Simulation summary

We ran r2SCAN meta-GGA on Pt2NiMg (P4/mmm) and found that its unscreened Drude plasma energy is 3.01 eV, its minimum unscreened plasma energy over polarizations is 2.57 eV, its lowest plasmon frequency is 17.02 eV, its −ε_1/ε_2 at 633 nm is 0.54, its α_s (opaque sample) is 34 % and its luminous transmittance of a 10 nm thick film is 25 %.

When Al6Zr5Sc (Immm) is calculated with r2SCAN meta-GGA, the unscreened Drude plasma energy is 4.03 eV, the minimum unscreened plasma energy over polarizations is 3.66 eV, the lowest plasmon frequency is 16.03 eV, the α_s (opaque sample) is 44 %, the luminous transmittance of a 10 nm thick film is 27 % and the width of the photon-energy range with hyperbolic dispersion is 0.00 eV.

We ran r2SCAN meta-GGA on SnPd4Y (Pbam) and found that its unscreened Drude plasma energy is 4.12 eV, its minimum unscreened plasma energy over polarizations is 3.34 eV, its lowest plasmon frequency is 10.68 eV, its −ε_1/ε_2 at 633 nm is 0.34, its α_s (opaque sample) is 38 % and its luminous transmittance of a 10 nm thick film is 32 %.

When GaCuPt6 (P4/mmm) is calculated with r2SCAN meta-GGA, the unscreened Drude plasma energy is 5.81 eV, the lowest plasmon frequency is 22.03 eV, the −ε_1/ε_2 at 633 nm is 0.26, the α_s (opaque sample) is 31 %, the luminous transmittance of a 10 nm thick film is 18 % and the width of the photon-energy range with hyperbolic dispersion is 0.00 eV.

We ran r2SCAN meta-GGA on Hf5InS8 (C2/m) and found that its unscreened Drude plasma energy is 2.30 eV, its minimum unscreened plasma energy over polarizations is 1.34 eV, its lowest plasmon frequency is 20.07 eV, its α_s (opaque sample) is 61 %, its luminous transmittance of a 10 nm thick film is 65 % and its width of the photon-energy range with hyperbolic dispersion is 0.00 eV.

We ran r2SCAN meta-GGA on AgRhBa2 (P21/m) and found that its unscreened Drude plasma energy is 1.82 eV, its minimum unscreened plasma energy over polarizations is 1.48 eV, its lowest plasmon frequency is 7.93 eV, its α_s (opaque sample) is 49 %, its luminous transmittance of a 10 nm thick film is 29 % and its width of the photon-energy range with hyperbolic dispersion is 0.00 eV.

We ran r2SCAN meta-GGA on TlMgAcH (P4/nmm) and found that its unscreened Drude plasma energy is 3.74 eV, its minimum unscreened plasma energy over polarizations is 3.06 eV, its lowest plasmon frequency is 10.85 eV, its α_s (opaque sample) is 48 %, its luminous transmittance of a 10 nm thick film is 21 % and its width of the photon-energy range with hyperbolic dispersion is 0.00 eV.

When CoNiCuAl (F-43m) is calculated with r2SCAN meta-GGA, the unscreened Drude plasma energy is 4.87 eV, the lowest plasmon frequency is 16.34 eV, the −ε_1/ε_2 at 633 nm is 0.67, the α_s (opaque sample) is 35 %, the luminous transmittance of a 10 nm thick film is 31 % and the mean imaginary dielectric constant ε₂ due to interband transitions at wavelengths of 800 to 2500 nm is 43.

We ran r2SCAN meta-GGA on RuV2C (R-3m) and found that its unscreened Drude plasma energy is 5.31 eV, its minimum unscreened plasma energy over polarizations is 3.53 eV, its lowest plasmon frequency is 11.94 eV, its −ε_1/ε_2 at 633 nm is 0.13, its α_s (opaque sample) is 33 % and its luminous transmittance of a 10 nm thick film is 13 %.

When Sr3Pt7Al2 (R-3m) is calculated with r2SCAN meta-GGA, the unscreened Drude plasma energy is 3.33 eV, the minimum unscreened plasma energy over polarizations is 2.93 eV, the lowest plasmon frequency is 21.48 eV, the −ε_1/ε_2 at 633 nm is 0.26, the α_s (opaque sample) is 38 % and the luminous transmittance of a 10 nm thick film is 25 %.

We ran r2SCAN+rVV10 on AuSb2 (Cmcm) and found that its unscreened Drude plasma energy is 7.47 eV, its minimum unscreened plasma energy over polarizations is 5.71 eV, its lowest plasmon frequency is 15.11 eV, its −ε_1/ε_2 at 633 nm is 1.8, its α_s (opaque sample) is 15 % and its luminous transmittance of a 10 nm thick film is 16 %.

When Mn3GeN (Pm-3m) is calculated with r2SCAN meta-GGA, the unscreened Drude plasma energy is 4.00 eV, the lowest plasmon frequency is 15.76 eV, the −ε_1/ε_2 at 633 nm is 0.01, the α_s (opaque sample) is 44 %, the luminous transmittance of a 10 nm thick film is 27 % and the mean imaginary dielectric constant ε₂ due to interband transitions at wavelengths of 800 to 2500 nm is 28.

When Ca2InBiAs (P21/m) is calculated with r2SCAN+rVV10, the unscreened Drude plasma energy is 4.13 eV, the minimum unscreened plasma energy over polarizations is 0.62 eV, the lowest plasmon frequency is 12.55 eV, the α_s (opaque sample) is 47 % and the width of the photon-energy range with hyperbolic dispersion is 0.63 eV.

When Hf4CuN3 (R-3m) is calculated with r2SCAN meta-GGA, the unscreened Drude plasma energy is 2.90 eV, the minimum unscreened plasma energy over polarizations is 2.70 eV, the lowest plasmon frequency is 15.15 eV, the −ε_1/ε_2 at 633 nm is 0.54, the α_s (opaque sample) is 35 % and the luminous transmittance of a 10 nm thick film is 29 %.

When Eu3Pd2 (R-3) is calculated with r2SCAN meta-GGA, the unscreened Drude plasma energy is 1.91 eV, the minimum unscreened plasma energy over polarizations is 1.79 eV, the lowest plasmon frequency is 10.20 eV, the −ε_1/ε_2 at 633 nm is 0.17, the α_s (opaque sample) is 47 % and the luminous transmittance of a 10 nm thick film is 34 %.

We ran r2SCAN meta-GGA on Hf2AgIn3 (P4/mmm) and found that its unscreened Drude plasma energy is 4.47 eV, its minimum unscreened plasma energy over polarizations is 3.88 eV, its lowest plasmon frequency is 13.28 eV, its α_s (opaque sample) is 43 %, its luminous transmittance of a 10 nm thick film is 20 % and its width of the photon-energy range with hyperbolic dispersion is 0.00 eV.